DFT results

Ba2ScCl7 (space group P21/c) was studied in r2SCAN+rVV10, where its nearest neighbours (Sc–Cl) equals 2.42 Å and its nearest neighbours (Ba–Cl) equals 2.98 Å. Within r²SCAN, RhAs2O6 (space group C2/m) is found to have a nearest neighbours (As–O) of 1.81 Å and a nearest neighbours (Rh–O) of 2.10 Å. Within r²SCAN, orthorhombic Ga1 Rh2 (space group Pnma) is found to have a nearest neighbours (Rh–Ga) of 2.52 Å. Within r2SCAN+rVV10, C10H9NO4 (space group P-1) is found to have a nearest neighbours (H–O) of 1.01 Å, a nearest neighbours (C–H) of 1.08 Å, a nearest neighbours (O–N) of 1.23 Å, a nearest neighbours (C–O) of 1.24 Å and a nearest neighbours (C–C) of 1.35 Å.